DFT results

orthorhombic MnCH₃PO₃·H₂O (#31) was studied in r2SCAN+U+rVV10, where its conventional cell volume (24 atoms) equals 239.5 Å³.

Within r2SCAN+D4, cubic intermetallic TiIrBi (#216) is found to have a conventional cell volume (Z = 4) of 244.1 Å³.

Ga2I3Br (C2) was studied in HSE06+D3(BJ), where its conventional cell volume (12 atoms) equals 449.0 Å³.

orthorhombic Ba₂SrTi₃O₉ (barium strontium titanium oxide) (#25) was studied in rigid-ion Morse (force field) (remark: doubtful), where its conventional cell volume (Z = 1) equals 188.6 Å³.

Within DFT-LDA, Ni2ReTe6 (P-31m) is found to have a conventional cell volume (9 atoms) of 202.5 Å³.

Within revTPSS, tetragonal ScHfSb (scandium hafnium antimonide) (#129) is found to have a conventional cell volume of 133.8 Å³ and a number of formula units Z of 2.

Within PET-MAD-S 1.6 (machine-learned potential), Li2Mg2CS (P4mm) is found to have a conventional cell volume of 95.75 Å³ and a number of formula units Z of 1.

Within HSE, KBaSrLaTi4O12 (Amm2) is found to have a conventional cell volume (Z = 2) of 485.6 Å³.

Within PBE+U, orthorhombic BaSrMn₄O₈ (barium strontium manganese oxide) (#71) is found to have a conventional cell volume of 403.5 Å³ and a number of atoms in the cell of 28.

tetragonal Li₄Ti₄Pt₄AlGa₃ (#107) was studied in GGA-PBEsol, where its conventional cell volume equals 471.8 Å³ and its number of formula units Z equals 2.

Within vdW-DF2, tetragonal MgFe₂SiP (#107) is found to have a conventional cell volume (Z = 2) of 142.4 Å³.

Within r²SCAN, ε-tricopper antimonide (#59) is found to have a conventional cell volume of 116.6 Å³ and a number of formula units Z of 2.

Within r2SCAN+U, tetragonal MgCo₂Al₆O₁₂ (magnesium cobalt aluminum oxide) (#141) is found to have a conventional cell volume of 797.2 Å³, a number of formula units Z of 4 and a volume per atom of 9.490 Å³.

Within GGA-PBEsol, trigonal Ti₄Pt₂C₂N (#164) is found to have a conventional cell volume (9 atoms) of 104.8 Å³ and a volume per atom of 11.64 Å³.

Within MACE-MPA-0 (machine-learned potential), hexagonal InCoS₂ (indium cobalt sulfide) (#194) is found to have a conventional cell volume of 154.7 Å³ and a number of formula units Z of 2.

ScInN2 (P4/mmm) was studied in PET-MAD-S 1.6+D3(BJ) (machine-learned potential), where its conventional cell volume equals 47.38 Å³ and its number of formula units Z equals 1.

cubic copper manganite (CuMn₂O₄) (#227) was studied in GGA-PBE, where its conventional cell volume equals 561.1 Å³, its number of atoms in the cell equals 56 and its volume per atom equals 10.02 Å³.

La3PAs2 (Immm) was studied in GGA-PBEsol, where its conventional cell volume equals 334.8 Å³, its number of formula units Z equals 2 and its volume per atom equals 27.90 Å³.

MoAgNi2 (I-4m2) was studied in GGA-PBEsol, where its conventional cell volume (8 atoms) equals 104.0 Å³.

Within r²SCAN, trigonal intermetallic CoGaAl₂ (#164) is found to have a conventional cell volume of 67.32 Å³ and a number of formula units Z of 1.

Within DFT-LDA, trigonal In₂GaN₃ (indium gallium nitride) (#156) is found to have a conventional cell volume of 82.58 Å³, a number of formula units Z of 1 and a volume per atom of 13.76 Å³.

Within HSE06+D3, CuAu-ordered Ga₂SbAs (#115) is found to have a conventional cell volume (4 atoms) of 99.12 Å³ and a volume per atom of 24.78 Å³.

tetragonal intermetallic SrAu₄ZnIn (#119) was studied in HISS, where its conventional cell volume equals 284.0 Å³ and its number of formula units Z equals 2.

cubic Ga₄SbAs₃ (#215) was studied in RPBE+D3, where its conventional cell volume equals 200.6 Å³ and its number of formula units Z equals 1.

BeCr12GeO21 (R3) was studied in r2SCAN+U, where its conventional cell volume (hexagonal axes, 210 atoms) equals 2010 Å³.

orthorhombic WSeF₂ (#58) was studied in r2SCAN+U+rVV10, where its conventional cell volume equals 266.2 Å³, its number of atoms in the cell equals 16 and its volume per atom equals 16.64 Å³.

orthorhombic Sc₄Bi₂AsTe (#65) was studied in GGA-PBEsol, where its conventional cell volume equals 386.9 Å³, its number of formula units Z equals 2 and its volume per atom equals 24.18 Å³.

double perovskite Ba₂LiReO₆ (#225) was studied in SevenNet-l3i5 (machine-learned potential), where its conventional cell volume (Z = 4) equals 558.4 Å³.

orthorhombic intermetallic Cu₂Ni (#63) was studied in BEEF-vdW, where its conventional cell volume (12 atoms) equals 141.7 Å³ and its volume per atom equals 11.80 Å³.

hexagonal LiIrS₂ (lithium iridium sulfide) (#194) was studied in PET-OMAD-S (machine-learned potential), where its conventional cell volume equals 130.9 Å³ and its number of formula units Z equals 2.

Th6Ni5Bi8 (I-4) was studied in r²SCAN, where its conventional cell volume equals 936.3 Å³ and its number of atoms in the cell equals 38.

Re2SeTe3 (P3m1) was studied in rev-vdW-DF2, where its conventional cell volume (6 atoms) equals 146.7 Å³.